DFT results

rhombohedral N₃PTh₃ (space group R3m), temperature: 300, mass of: Th, mass: 91.0 by Boltzmann equation in r2SCAN, with Th's mass set to 91 -> r2SCAN Boltzmann-transport lattice thermal conductivity κ_lat at 300 K, averaged over x, y and z, with the mass of one element artificially changed 9.33 W/m-K, r2SCAN Boltzmann-transport lattice thermal conductivity κl along the best-conducting direction at 300 K after mass substitution on one element 10.69 W/m-K, lattice thermal conductivity along the least conductive direction at 300 K (BTE, r2SCAN, one element's atomic mass modified) 6.61 W/m-K, lattice thermal conductivity anisotropy κ_max/κ_min at 300 K with one element's mass changed (BTE, r2SCAN) 1.62, direction-averaged κL at 300 K without isotope scattering (r2SCAN phonon BTE, modified atomic mass for one element) 9.33 W/m-K, average frequency-normalised phonon broadening at 300 K from Boltzmann transport in r2SCAN with a modified mass for one element 1.82 %
cubic MgTe₂ (110) with an orthorhombic Ag₂GeS₃ (100) overlayer by r2SCAN+rVV10 with HSE06 band edges -> valence band offset Ev(film) − Ev(substrate) -0.75 eV, conduction band offset Ec(film) − Ec(substrate) -0.87 eV
chalcopyrite AgAlTe₂ (101) covered by tetragonal InGaSb₂ (100) [zincblende (110)] by r2SCAN+rVV10 -> interfacial work of separation 0.510 J/m², shortest film–substrate distance 2.70 Å, interface dipole potential -0.252 eV
hexagonal AlHfZr₆ (space group P6̄m2), at the lattice parameters of Ti₆HfAl by TM -> DOS near EF (about ±0.2 eV) 0.595 states/eV per atom
orthorhombic LaLuO₃ (space group Pnma), oxygen vacancy, 4c site (0.45, 0.25, 0.62), most favorable growth conditions for this defect by r2SCAN with HSE06 band edges (remark: further charges may be stable) -> E_form at the VBM (q = +2) -6.40 eV, E_form at the VBM (q = +1) -3.32 eV, E_form at the VBM (q = 0) 0.78 eV, E_form at the VBM (q = -1) 6.17 eV, E_form at the VBM (q = -2) 11.57 eV
Sr2CrN3 (space group P-1) by DFT-r2SCAN -> phonon free energy at 50 K 63 meV/atom, phonon free energy at 100 K 61 meV/atom, phonon free energy at 200 K 50 meV/atom, phonon free energy at 298 K 30 meV/atom, phonon free energy at 600 K -65 meV/atom, phonon free energy at 1000 K -248 meV/atom
triclinic C₁₄H₁₈Co₂N₂O₁₄ (space group P1̄) by r2SCAN+U+rVV10 -> average net Bader charge per N atom -1.32 e, average net Bader charge per H atom 0.46 e, average net Bader charge per Co atom 1.44 e, average net Bader charge per C atom 0.65 e, average net Bader charge per O atom -1.26 e
VFeCu (space group Cmcm) by r2SCAN+SOC -> V orbital magnetic moment (spin quantization axis along b) -0.023 Bohr magnetons, m_orb(V) for M ∥ a -0.025 Bohr magnetons